According to HSE06+D3(BJ), C10H10F4N2Pt (space group C2/m) has a computed minimum direct band gap of 1.687 eV. According to r2SCAN+SOC, MoZr3 (space group No. 71) has a V/N of 21.1 Å^3/atom. At the DD-RSH-CAM level, a missing O atom in CsNaO3Ti (space group No. 63) (Wyckoff 8e, x = 0.29, y = 0, z = 0) (remark: further charges may be stable) shows a (2+/+) thermodynamic transition level above the valence band edge of 4.55 eV, a (2+/+) thermodynamic transition level below the conduction band edge of 2.64 eV, a (+/0) thermodynamic transition level above the valence band edge of 4.98 eV and a (+/0) thermodynamic transition level below the conduction band edge of 2.22 eV. At the r²SCAN level, Cu2La3Pt4 (space group No. 12) shows a shear modulus of 18.5 GPa, a Young modulus of 52.2 GPa, a Poisson ratio of 0.41, a density of 11.2 g/cm3, a bulk modulus under hydrostatic loading of 95.5 GPa and a universal anisotropy index A^U of 2.2. According to r²SCAN, Hf2Mg3N6Ta (space group No. 12) has a plasma frequency ω_p of 3.39 eV, a Fermi velocity v_F (rms) of 5.63 ×10⁵ m/s, an interconnect figure of merit ρλ of 25.1 ×10⁻¹⁶ Ω m², a lowest plasma frequency ω_p of 2.45 eV, an ω_p,max of 4.28 eV and a resistivity–mean free path product along the best axis of 16.3 ×10⁻¹⁶ Ω m². At the r2SCAN+rVV10 level, the ditungsten carbide (010) [Pbcn]/Ta2Ni(101) [I4/mcm] interface shows a work per unit area to separate the interface into two free surfaces of 5.78 J m-2, a minimum distance across the interface d_min of 1.96 angstrom and a contact potential difference Φ(W2C) − Φ(Ta2Ni) of 0.30 eV. At the HSE level, a neutral missing O atom (site 1 of 2) in AuOScSe (space group No. 4) (32-atom supercell, elemental reference states) (remark: doubtful: it includes the strain energy of another functional's geometry) shows an E_f of 5.99 eV. At the GGA-PBEsol level, K2PtS2 (space group No. 36) shows a computed minimum direct band gap of 1.709 eV. According to r²SCAN, Fe13Ge3 (space group No. 221) (T = 300 K) has a median mean free path of heat carriers of 10 nm, a median v_g of heat-carrying phonons of 3.1 km s⁻¹ and a median phonon lifetime (heat-carrying modes) of 3.2 ps. At the HSE level, CaSe5Y4 (space group No. 166) shows a computed band-gap energy of 0.00 eV. At the GGA-PBEsol level, CrIrNi (space group P21/m) shows a formation enthalpy of -0.16 eV per atom. According to MACE-MPA-0 (machine-learned potential), NiPt3Si8 (space group No. 221) has a V/N of 15.7 Å^3/atom. At the ensemble Monte Carlo (on r2SCAN's valleys corrected by HSE06) level, LuScN2 (space group R-3m) (remark: with imaginary phonons left out, still rising where the simulation ends) shows a peak electron drift velocity of 2.85 10⁷ cm/s. According to r2SCAN+rVV10, MoSe2Te4W2 (space group No. 156) has a valence-band hole effective mass within the ab plane of 0.52 m0. At the HSE level, Sr3BN3 (space group P63/m) shows a computed smallest direct gap of 1.60 eV, a computed SOC-corrected band gap of 1.59 eV, a density of 4.35 g/cm3 and an energy above the convex hull of competing phases of 118 meV/atom. According to r²SCAN, Al5Ni2 (space group No. 15) has a V/N of 14.2 Å^3/atom. According to GGA-PBEsol, Ag2GaPtSc4 (space group No. 166) (remark: without LO-TO splitting) has a highest phonon wavenumber at q = 0 (without LO–TO splitting) of 228 cm-1. At the r2SCAN+rVV10 with HSE06 band edges level, the titanium dioxide (101) [I4_1/amd]/LiAlGe(110) [F-43m] heterointerface shows a VBM of TiO2 relative to LiAlGe of -3.36 eV and a CBM of TiO2 relative to LiAlGe of -0.0881 eV. At the r2SCAN+rVV10 level, P42/mnm SnO2(100) on F-43m GaN(100), fit 2 shows a work per unit area to separate the interface into two free surfaces of 3.39 J m-2, a minimum distance across the interface d_min of 1.82 angstrom and an interface dipole barrier of -0.944 eV. At the r²SCAN level, Rh2SnTa (space group No. 139) shows a V_zz at the Rh nucleus of -0.59 ×10²¹ V/m², an EFG asymmetry parameter η at the Rh site of 0.00, a V_zz at the Ta nucleus of 1.90 ×10²¹ V/m², an EFG asymmetry parameter η at the Ta site of 0.00, an unsigned quadrupole coupling constant (QCC) of Ta of 146 MHz and a maximum tantalum nuclear quadrupole resonance (NQR) frequency of 31.3 MHz. According to HSE, AlGaTe3 (space group Cc) (+2% biaxial strain in the (100) plane, other dimensions held) has a lowest Γ-point phonon frequency excluding acoustic modes (imaginary reported as negative) of 36.43 cm-1. At the r²SCAN level, the (120) face of AlB12La4Mn3Si4 (space group No. 21) shows an E_vac − E_F of 3.78 eV. At the r²SCAN level, BCErNi (space group No. 129) shows a V_zz at the Ni nucleus of 3.78 ×10²¹ V/m², an EFG asymmetry parameter η at the Ni site of 0.00, an unsigned quadrupole coupling constant (QCC) of Ni of 14.8 MHz, a maximum nickel nuclear quadrupole resonance (NQR) frequency of 7.41 MHz, a V_zz at the B nucleus of -1.62 ×10²¹ V/m² and an EFG asymmetry parameter η at the B site of 0.00. At the r2SCAN+SOC level, F6Fe2Fr (space group No. 141) shows a magnetocrystalline anisotropy K of 1.21 MJ/m³ and an E_MAE of 0.55 meV per magnetic atom. At the r²SCAN level, CrMg2S8Sc3 (space group No. 166) shows an average Bader volume per Mg atom of 6.5 Å³, an average Bader volume per Sc atom of 10.0 Å³, an average Bader volume per Cr atom of 10.1 Å³ and an average Bader volume per S atom of 30.0 Å³. According to r²SCAN, Ba2MgSr6 (space group No. 187) has a μ_0M of 0.024 T and a spin polarization at E_F of 2 %. According to PBEsol+SOC, CaCuFTe (space group No. 129) has a C13 of 48.47 GPa, a C33 of 79.45 GPa, a C44 of 8.00 GPa, a VRH Poisson's ratio of 0.382, a v_L (polycrystal) of 3.888 km s⁻¹ and a polycrystalline transverse sound velocity of 1.701 km s⁻¹. According to r²SCAN, a randomly mixed alloy of Y5Ir0.5Rh1.5In4 (space group No. 55) has a formation enthalpy of -0.79 eV per atom. According to r2SCAN+rVV10, the interface between nickel(001) and Mg-terminated potassium magnesium fluoride (001) (cubic perovskite structure) (remark: this method failed a lab check: a work of adhesion's change between two substrates) has a reversible work per unit area to separate the interface into two free surfaces of 0.62 J m-2, a work of adhesion W_ad (at most 2γ_metal) of 0.62 J m-2 and an equilibrium wetting angle θ_eq of 142 °. At the r²SCAN level, Na3Mg2NpSe6 (space group C2/m) shows a V_zz at the Mg nucleus of 0.025 ×10²¹ V/m², an EFG asymmetry parameter η at the Mg site of 0.43, an unsigned quadrupole coupling constant (QCC) of Mg of 0.121 MHz and a maximum magnesium nuclear quadrupole resonance (NQR) frequency of 0.035 MHz. At the r2SCAN+rVV10 with HSE06 band edges level, Li replacing Cd in CdSe4Zn3 (space group No. 115) (at the chemical potential limit most favorable to the defect) shows a defect formation energy of the +1 charge state for E_F at the valence band edge of 1.26 eV, a defect formation energy of the 0 charge state for E_F at the valence band edge of 0.89 eV and a defect formation energy of the -1 charge state for E_F at the valence band edge of 0.99 eV. At the GGA-PBEsol level, Al2In2N5Sc (space group No. 160) (ordering with R3m symmetry, 10% of pairs unlike) shows a formation enthalpy of -0.85 eV per atom.